Calculated properties

Sc₃PtSn₃ (C2/m) by DFT-r2SCAN => permittivity at 633 nm (ε1) 5.1, permittivity at 633 nm (ε2) 17
LiAg₅Br₈ (I4̄) by r2SCAN+rVV10 => unscreened plasma energy of free electrons 1.96 eV, least unscreened plasma energy over polarisations 1.23 eV, lowest plasmon 1.60 eV, width of clear window above plasmon 0.00 eV, sunlight absorbed by an opaque piece 76 %, daylight through a 10 nm film 92 %
Cs₂CoO₃ (Cmce), T = 300 K by r2SCAN+U => lattice thermal conductivity (a) 1.7 W/(m K), lattice thermal conductivity (b) 0.71 W/(m K), lattice thermal conductivity (c) 0.81 W/(m K)
Ba₂CrO₅ (I4mm) by DFT-r2SCAN => energy above hull 96 meV/atom, cohesive energy 5.25 eV/atom, density 5.07 g/cm³
W₃Bi/a-Al₂O₃ gate stack by r2SCAN with HSE06 band edges (remark: a learned potential made the glass; doubtful) => hole barrier 4.229 eV
Cs3Cu2I5 (Pnma), on the r2SCAN+rVV10 structure by r2SCANh => calculated least direct gap 3.77 eV; vs measured: band gap = 3.8 eV (single crystal)
CsRbHCl (R3m) by r2SCAN+rVV10 => energy above hull 35 meV/atom, cohesive energy 2.59 eV/atom, density 3.15 g/cm³
Bi₂Ga₄O₉ (Pbam), CB electrons by r2SCAN + SOC => Seebeck coefficient at 300 K (doping 1e+18 per cm³) -464 μV/K, Seebeck coefficient at 300 K (doping 1e+19 per cm³) -270 μV/K, Seebeck coefficient at 300 K (doping 1e+20 per cm³) -105 μV/K, Seebeck coefficient at 300 K (doping 1e+21 per cm³) -31 μV/K
Th₈HfS₁₇ (C2/m) by DFT-r2SCAN => magnetisation 0.020 T, spin polarisation at Fermi level -35 %
Mg₃VNiCu (F4̄3m), j: 0.32, double counting: fixed, bands: r2scan, kelvin: 600 by r2SCAN+DMFT at 600 K with J = 0.32 eV and a fixed double counting, paramagnetic => paramagnet's gap by DMFT 0.0 eV, mass enhancement by DMFT 1.32, electronic heat capacity coefficient γ by DMFT, per formula unit 11.2 mJ/(mol K²), paramagnet's largest lasting local moment along one axis by DMFT 0.45 μB, largest instantaneous local moment along one axis by DMFT 1.80 μB
HfGe₂TiO₈ (Imm2) by DFT (LDA) (remark: doubtful: it includes the strain energy of another functional's geometry) => formation energy -2.82 eV per atom
CeB4O6(OH)2Cl (Cc) by r2SCAN+U => electrons per atom (filled shells, Ce 5d) 1.1, band centre from the valence band top (filled shells, Ce 5d) -4.66 eV, electrons per atom (filled shells, Ce 4f) 1.1, band centre from the valence band top (filled shells, Ce 4f) -0.15 eV, electrons per atom (filled shells, H 1s) 0.4, band centre from the valence band top (filled shells, H 1s) -7.99 eV